We ran r²SCAN on Mg4Zn3 [I4/mmm] and found that its resistivity times mean free path along worst axis is 10.3 ×10⁻¹⁶ Ω m².
We ran r²SCAN on intermetallic Ca2Ni2Sn3 [C2/m, monoclinic] and found that its resistivity times mean free path along worst axis is 21.9 ×10⁻¹⁶ Ω m².
We ran r²SCAN on Ti2NbAu [P4/mmm] and found that its resistivity times mean free path along worst axis is 11.4 ×10⁻¹⁶ Ω m².
When Ca2RhIr3Ge4 [P-4m2] is calculated with r²SCAN, the resistivity times mean free path along worst axis is 60.4 ×10⁻¹⁶ Ω m².
When intermetallic Ni5GaAl4 [P4/mmm, tetragonal] is calculated with r²SCAN, the resistivity times mean free path along worst axis is 8.58 ×10⁻¹⁶ Ω m².
We ran r²SCAN on CuInS2 (copper indium sulfide) [R3m, rhombohedral] and found that its resistivity times mean free path along worst axis is 525 ×10⁻¹⁶ Ω m².
When intermetallic Hf5Rh2In4 [Pbam, orthorhombic] is calculated with r²SCAN, the resistivity times mean free path along worst axis is 204 ×10⁻¹⁶ Ω m².
When CaRh2As2 (calcium rhodium arsenide) [I4/mmm, tetragonal] is calculated with r²SCAN, the resistivity times mean free path along worst axis is 23.9 ×10⁻¹⁶ Ω m².
We ran r²SCAN on FeB-type TiSi [Pnma] and found that its resistivity times mean free path along worst axis is 33.1 ×10⁻¹⁶ Ω m².
We ran r²SCAN on intermetallic Pd6Au5Ga [Immm, orthorhombic] and found that its resistivity times mean free path along worst axis is 15.0 ×10⁻¹⁶ Ω m².
When IrSnP (iridium tin phosphide) [P21/c, monoclinic] is calculated with r²SCAN, the resistivity times mean free path along worst axis is 45.9 ×10⁻¹⁶ Ω m².
We ran r²SCAN on intermetallic Fe5Pt4 [I4/mmm, tetragonal] and found that its resistivity times mean free path along worst axis is 16.4 ×10⁻¹⁶ Ω m² and its spin polarisation of current is 80 %.